DFT results

compound; symmetry; case; functional; remark; result
ScTiCo; P-62m; -; DFT-r2SCAN; -; "bare Drude plasma energy 2.87 eV; lowest bare plasma energy over all polarisations 2.26 eV; lowest plasmon frequency 13.60 eV; opaque-surface solar absorptance α_sol 46 %; visible light transmittance of a 10 nm film 20 %; bandwidth of hyperbolic dispersion 0.00 eV"
C20H22N2O; P1; -; r²SCAN+rVV10; -; "electron m* at 4° relative to [110] 3.9 mₑ; electron m* at 3° relative to [1−10] 8.5 mₑ; electron effective mass along a direction 3° from the reciprocal axis c* 29 mₑ"
Cr1 S3 Si1; R-3; -; r²SCAN+rVV10 and HSE06; -; "ε_inf 6.86; lattice contribution to the static dielectric constant 1.83; refractive index (RI) 2.62; birefringence magnitude 0.637; R (below E_g) 0.200; clamped-ion polarisability 14.9 Å³ per formula unit"
I-4 ZnIn2Se4(100) on F-43m SiGe(110); -; -; r²SCAN+rVV10 with HSE06 band edges; -; "barrier height for holes going from the film to the substrate -1.19 eV; barrier height for electrons going from the substrate to the film -0.38 eV"
Al1 Li2 O4 Sc1; R-3m; -; SevenNet-l3i5 (machine-learned potential); -; atomic volume 11.3 Å³/atom
As1 S3 Sc1; Pnma; -; r²SCAN with spin–orbit coupling; The undoped crystal's own electrons and holes change the coefficient by 10 μV/K or more up to 10¹⁸ per cm³ at 900 K, and the second set's often at heavier doping and lower temperature too. Those values hang on the gap, and on giving electrons and holes the same relaxation time. r2SCAN usually makes a gap too narrow. HSE06 gives these bands a gap of 1.58 eV; "Seebeck coefficient S (undoped, DOS scattering, 600 K) -641 μV K⁻¹; Seebeck coefficient S (undoped, DOS scattering, 900 K) -570 μV K⁻¹"
W2MoVS8; Imm2; -; r²SCAN+D3(BJ); -; "unit cell dimension a 3.169 angstrom; cell parameter along the b axis 24.33 angstrom; c 5.496 angstrom"
O'3-sodium nickel oxide; C2/m; -; revPBE; -; "C33 173 GPa; C44 52.3 GPa; C66 70.9 GPa"
Al4 Co1 Nb2; Cm; spins ferromagnetic; DFT (LDA); -; "density of states N(E) averaged over approximately E_F ± 0.4 eV 0.647 states/eV per atom; near-E_F spin polarization -3.55 %; maximum local spin moment 0.295 μB"
Ba1 Ca1 Ge1(100); Pnma; 12.7 Å film; WC; -; surface electron affinity (EA) 2.83 eV
Bi1 O9 Sb3; P21/m; H_i center; DD-RSH-CAM; further charges may be stable; "(+1/0) level relative to the valence band maximum 4.71 eV; (+1/0) level's depth below the conduction band minimum 0.05 eV"
Ni1 Pt9 V2; P4/mmm; -; DFT-r2SCAN; -; local magnetic moment on Ni 1.02 μB
P63/mmc Zr2InN(0001) on Cmc21 Ag2GeS3(010); -; -; r²SCAN+rVV10; -; "shortest film–substrate distance 2.53 angstrom; interface dipole potential step ΔV -0.11 eV"
As1 Ge2 La6 S3; C2/m; -; r²SCAN+rVV10; -; 46 component of the elastic stiffness tensor in Voigt notation -8.9 GPa
B2 F5 O2 Sb1; P-1; -; DFT-r2SCAN; -; ΔE_f -2.63 eV/atom
Ba2 Cr7 O14; R-3m; -; r²SCAN+U; -; "5d-projected local density of states at the Fermi level per eV per barium atom 0.015; 3d-projected local density of states at the Fermi level per eV per chromium atom 0.22; 2p-projected local density of states at the Fermi level per eV per oxygen atom 0.086"
Bi3 O7 Sb1; P-1; V_O center, site 2i at 0.47 0.38 0.18; r²SCAN with HSE06 band edges; further charges may be stable; "zero-phonon line energy E_ZPL for capture of a hole by the defect with charge 0 1.96 eV; lattice reorganization energy λ (h⁺ capture, initial q = 0) 0.63 eV; ⟨ħω⟩ (h⁺ capture, initial q = 0) 43 meV; lower bound on the HR factor for hole capture at charge 0 14.5; classical NMP hole-capture barrier (initial charge state 0) 0.70 eV; PL band maximum ħω_max for radiative capture of a VBM hole in charge state 0 1.33 eV"
Zr2FeGa8; P4/mmm; -; r²SCAN with spin–orbit coupling; -; "m_L(Zr) with spins along the c direction -0.001 μB; m_orb(Zr) for M ∥ a -0.003 μB"
Cr2 Mn1 Pd9; P4/mmm; -; DFT-r2SCAN; -; "⟨V_Bader⟩(Cr) 10.7 Å3; ⟨V_Bader⟩(Mn) 10.8 Å3; ⟨V_Bader⟩(Pd) 16.1 Å3"
O1 Rb2 Sb2 Se3; P1; -; DFT-PBEsol; -; ΔE_f -0.86 eV/atom
C8H13NO3S; P21; -; DFT-HSE06; -; "computed minimum direct energy gap 5.25 eV; computed band gap in the presence of spin-orbit coupling 5.22 eV"
Ca1 Cu1 La1 Rh1; Amm2; -; MACE-MPA-0 (machine-learned potential); without LO-TO splitting; highest-frequency Γ mode without LO–TO splitting 164 cm^-1
Ag1 In12 La3; P4/mmm; -; DFT-r2SCAN; -; "plasma frequency ω_p 4.32 eV; Fermi velocity v_F (rms) 6.70 ×10⁵ m/s; resistivity–mean free path product (ρλ) 19.1 ×10⁻¹⁶ Ω m²; minimum plasma energy ħω_p 3.39 eV; largest intraband plasma frequency 4.72 eV; ρλ along the most favorable axis 16.5 ×10⁻¹⁶ Ω m²"
Hf1 Pb3 Se6 Tl2; C2/m; -; r²SCAN+rVV10; -; "nearest-neighbour bond length d(Hf–Se) 2.70 angstrom; nearest-neighbour bond length d(Pb–Se) 2.91 angstrom; nearest-neighbour bond length d(Tl–Se) 3.13 angstrom"